vdW-DF-cx predicts that AuAgLi2 in Fm-3m has a bulk modulus of 58 GPa.
DFT (PBE) predicts that Mg9S8F2 in #115 has a formation energy of -1.73 eV per atom.
phonons alone in r2SCAN, at 300 K predicts that Mo2AlSi3 in P4mm has a mean free path of electrons at 300 K in r2SCAN of 6.0 nm.
r2SCAN meta-GGA gives NbZr2TiN4 in #187 a lowest optical phonon at the zone centre (negative if imaginary) of 111.1 cm⁻¹.